According to DFT (r2SCAN), orthorhombic V2WAl intermetallic in Ama2 has a T_Curie of 88 K, a TMF of 105 K and a Curie–Weiss θ of 98 K. At the DFT (r2SCAN) level, TiRuRhSn in F-43m shows a T_Curie of 230 K, a TMF of 301 K, a Curie–Weiss θ of 296 K and a spin-wave bandwidth of 580 meV. At the DFT (r2SCAN) level, Nb2Co3Ge in P63/mmc shows a T_Curie of 1050 K, a TMF of 1650 K, a Curie–Weiss θ of 1650 K and a spin-wave bandwidth of 616 meV. At the DFT (r2SCAN) level, tetragonal ScTi2W intermetallic in P4/mmm shows a T_Curie of 226 K, a TMF of 404 K, a Curie–Weiss θ of 387 K and a spin-wave bandwidth of 680 meV. At the DFT (r2SCAN) level, beta-NiZn in Pm-3m shows a T_Curie of 65 K, a TMF of 74 K, a Curie–Weiss θ of 74 K and a spin-wave bandwidth of 300 meV. At the DFT (r2SCAN) level, monoclinic ZnVTeO6 in C2/c shows a T_Curie of 27 K, a TMF of 44 K, a Curie–Weiss θ of 44 K, a spin-wave bandwidth of 44 meV, a spin-wave stiffness constant D of 55 meV Å² and an exchange stiffness constant of 0.22 pJ/m. According to r2SCAN+U, triclinic lanthanum magnesium titanium oxide (La4MgTi3O12) in P-1 has a T_Curie of 22 K, a TMF of 40 K, a Curie–Weiss θ of 40 K, a spin-wave bandwidth of 45 meV, a spin-wave stiffness constant D of 50 meV Å² and an exchange stiffness constant of 0.16 pJ/m. At the r2SCAN+U level, triclinic yttrium magnesium manganese oxide (Y4MgMn3O12) in P-1 shows a T_Curie of 146 K, a TMF of 270 K, a Curie–Weiss θ of 260 K, a spin-wave bandwidth of 79 meV, a spin-wave stiffness constant D of 65 meV Å² and an exchange stiffness constant of 1.3 pJ/m. According to DFT (r2SCAN), rhombohedral calcium cobalt silicide (CaCoSi2) in R-3m has a T_Curie of 356 K, a TMF of 454 K, a Curie–Weiss θ of 454 K and a spin-wave bandwidth of 384 meV. According to r2SCAN+rVV10, trigonal potassium lithium osmium bromide (KLiOsBr6) in P-31c has a T_Curie of 11 K, a TMF of 14 K, a Curie–Weiss θ of 14 K, a spin-wave bandwidth of 5.2 meV, a spin-wave stiffness constant D of 29 meV Å² and an exchange stiffness constant of 0.08 pJ/m. At the DFT (r2SCAN) level, hexagonal molybdenum cobalt phosphide (MoCoP) in P-62m shows a T_Curie of 15 K, a TMF of 29 K, a Curie–Weiss θ of 29 K and a spin-wave bandwidth of 121 meV. According to DFT (r2SCAN), Na2AgPdBr6 in P1 has a T_Curie of 155 K, a TMF of 192 K, a Curie–Weiss θ of 192 K and a spin-wave bandwidth of 145 meV. At the DFT (r2SCAN) level, tetragonal strontium bismuth manganese oxide (SrBiMn2O6) in I4mm shows a T_Curie of 436 K. According to r2SCAN+U, monoclinic magnesium manganese vanadium oxide (MgMnV4O12) in C2 has a T_Curie of 6.8 K, a TMF of 12 K, a Curie–Weiss θ of 12 K, a spin-wave bandwidth of 2.6 meV, a spin-wave stiffness constant D of 4.1 meV Å² and an exchange stiffness constant of 0.03 pJ/m. According to DFT (r2SCAN), hexagonal hafnium zirconium antimonide (Hf2Zr3Sb3) in P6_3/mcm has a T_Curie of 95 K, a TMF of 130 K, a Curie–Weiss θ of 130 K and a spin-wave bandwidth of 210 meV. As measured, Sr2MgReO6 (double perovskite, I4/m) has a Curie-Weiss temperature of -426 K. According to DFT (r2SCAN), monoclinic strontium magnesium rhenium oxide (Sr2MgReO6) in C2/m has a T_Curie of 277 K, a TMF of 365 K, a Curie–Weiss θ of 365 K and a spin-wave bandwidth of 269 meV.